According to DFT (r2SCAN), Li₄N₃Ta(010) surface (space group Ibca) (remark: on (010), next to Li and N) has a DFT-r2SCAN energy of side-by-side H₂ dissociation products of -0.68 eV. At the DFT (r2SCAN) level, T′-La₂O₄Pd(103) surface (remark: on (103), next to O and Pd) shows a DFT-r2SCAN energy of side-by-side H₂ dissociation products of -2.73 eV.